Simulation summary

[PET-MAD-S 1.6 (machine-learned potential)] Ag2SiTeSe2 (space group Imm2): unit cell volume (Z = 2) = 321.3 Å³
[SOGGA] Zn2TiSi (space group P4/mmm): unit-cell volume (Z = 1) = 54.67 Å³
[LDA] MgTe (space group Fm-3m): volume of the unit cell = 199.2 Å³, number of formula units Z = 4
[PBEsol] Cd2ZnC10N4O8H14Cl4 (space group P-1): volume of the unit cell = 524.7 Å³, number of atoms in the cell = 43, volume per atom = 12.20 Å³